DFT results

PBEsol run on Sr5Bi2OSe (space group P4/mmm) finished: cell volume = 281.3 Å³, number of atoms in the cell = 9
PET-OMat-S (machine-learned potential) run on BiGaO3 (space group R3c, rhombohedral) finished: cell volume (hexagonal axes, Z = 6) = 378.5 Å³
r2SCAN run on η-Mn3N2 (space group I4/mmm) finished: cell volume (Z = 2) = 105.8 Å³
PBEsol run on La2PbSnO6 (space group R-3, rhombohedral) finished: cell volume (hexagonal axes, Z = 3) = 476.4 Å³